Formula & Space group & System & Method & Remark & Result \\
\hline
bcc Nb(100) on rhombohedral AgScO2(01-12) & - & - & r²SCAN+rVV10 & - & shortest film–substrate distance 2.05 Å; interfacial dipole 0.243 eV \\
BiSc5Te4 & Immm, No. 71 & - & r²SCAN+rVV10 & - & main component Vzz of the EFG tensor at Bi -0.76 ×10²¹ V/m²; bismuth electric field gradient (EFG) asymmetry parameter 0.60; Bi quadrupolar coupling magnitude 7.79 MHz; maximum bismuth nuclear quadrupole resonance (NQR) frequency 1.26 MHz \\
AgCu2ZrCl8 & P-1, No. 2 & - & r²SCAN+rVV10 & - & cell volume per atom 23.5 Å^3/atom \\
AgPtRhO4 & Imma, No. 74 & (110) slab & r²SCAN & - & specific surface energy 1.34 J/m2 \\
cubic scandium(III) hydride & - & - & r²SCAN & - & electron occupation of the 3d subshell per scandium atom 2.0; mean energy of the filled scandium 3d states measured from the Fermi level -5.04 eV; electron occupation of the 1s subshell per hydrogen atom 1.2; mean energy of the filled hydrogen 1s states measured from the Fermi level -6.25 eV \\
Cu3AsSe4 & I-42m, No. 121 & n-type carriers & r²SCAN + spin-orbit coupling & The undoped crystal's own electrons and holes change the coefficient by 10 μV/K or more up to 10²¹ per cm³ at 300 K, up to 10²¹ at 600 K and up to 10²¹ at 900 K, and the second set's often at heavier doping and lower temperature too. Those values, of which some even have their sign reversed, hang on the overlap, and on giving electrons and holes the same relaxation time. r2SCAN can close a real gap. HSE06 gives these bands no gap & Seebeck coefficient α for a doping density of 1e+18/cm³ at 300 K 22 uV/K; Seebeck coefficient α for a doping density of 1e+19/cm³ at 300 K 22 uV/K; Seebeck coefficient α for a doping density of 1e+20/cm³ at 300 K 21 uV/K; Seebeck coefficient α for a doping density of 1e+21/cm³ at 300 K 6 uV/K \\
MnFeCoNi & I-4m2, No. 119 & 12 GPa & GGA-PBEsol & - & a-axis lattice constant 3.402 Å; c-axis lattice parameter 6.839 Å; density 9.581 g/cc; average nearest-neighbour interatomic distance 2.406 Å; minimum distance from Mn to its nearest neighbors 2.406 Å; maximum distance from Mn to its first-shell neighbors 2.412 Å \\
Li2MnF5 & C2/c, No. 15 & - & r²SCAN+U & - & total magnetic moment per atom 0.00 μB per atom \\
Mo4CH2 & Pbam, No. 55 & (111) slab & GGA-PBEsol & - & specific surface energy 2.80 J/m2 \\
LaAu4As & F-43m, No. 216 & - & r²SCAN & - & ε2 at 3 eV excluding the intraband (Drude) term 16; ε2 at 5 eV excluding the intraband (Drude) term 7.3 \\
kyanite-type Al2GeO5 & P-1 & at 300 K & r²SCAN & - & phonon thermal conductivity 22 W/m·K; monoisotopic lattice thermal conductivity 22 W/m·K; phonon thermal conductivity κph in grains of size 100 nm 10 W/m·K; lattice thermal diffusivity αL 7.7 mm²/s; volumetric heat capacity at constant volume 2.80 MJ/(m³ K); anharmonic phonon linewidth as a percentage of phonon frequency (weighted by heat capacity) 0.81 \\
Pt7CuGe2 & I4/mmm, No. 139 & - & r²SCAN & - & L* value 82; CIELAB a* (+ red, − green) 0.00; CIE 1976 b* coordinate 1; C*ab 1 \\
ZrTaSn2S8 & C2/m & - & PET-MAD-S 1.6 (machine-learned potential) & - & wavenumber of the lowest-lying optical phonon at the Brillouin zone centre (negative if imaginary) 40.32 cm-1 \\
La2Cu2O2SeS & P4mm, No. 99 & - & r²SCAN & - & high-frequency dielectric constant 6.89; phonon contribution to the static permittivity 13.6; refractive index 2.63; birefringence δ 0.203; optical reflectivity at photon energies below Eg 0.201; electronic polarisability 22.2 Å³ per formula unit \\
C37H28O4 & I-4 & - & r²SCAN+rVV10 & - & formation energy 0.04 eV per atom \\
Mg2GaVO6 & R3 & - & r²SCAN & - & bulk modulus 104 GPa \\
ScBe3P3 & P63/mmc & - & r²SCAN & - & cell volume per atom 14.9 Å^3/atom \\
Sc6Rh5Ge & Immm, No. 71 & (001) slab, 6.8 Å thin film & HSE03 & doubtful: it includes the strain energy of another functional's geometry & specific surface energy 1.61 J/m2 \\
Ti2Cu3Si & P63/mmc, No. 194 & - & r²SCAN & - & normalized volume derivative of the magnetic moment, (V/M)(dM/dV) 0.51; bulk modulus under hydrostatic loading 160 GPa \\
CaCdAg4 & F-43m, No. 216 & - & MACE-MPA-0 (machine-learned potential) & without LO-TO splitting & ω_max(Γ) 197 cm-1 \\
YMgSn2 & I-42m, No. 121 & - & r²SCAN & - & energy released on reaction with solid magnesium 0.28 eV per Mg atom; first-step mass gain due to Mg uptake 13.9 % \\
C22H22N2O6 & P-1 & - & r²SCAN+rVV10 & - & main component Vzz of the EFG tensor at N -7.07 ×10²¹ V/m²; nitrogen electric field gradient (EFG) asymmetry parameter 0.35; N quadrupolar coupling magnitude 3.49 MHz; maximum nitrogen nuclear quadrupole resonance (NQR) frequency 2.92 MHz \\
Li2HfZn3 & P4/mmm, No. 123 & - & PET-OMAD-S (machine-learned potential) & - & wavenumber of the lowest-lying optical phonon at the Brillouin zone centre (negative if imaginary) 85.67 cm-1 \\
SrYAuS3 & Cmcm & - & r²SCAN & - & hole effective mass along the a axis 0.57 m₀; m*h,∥c 1.1 m₀; b-axis hole effective mass 2.9 m₀ \\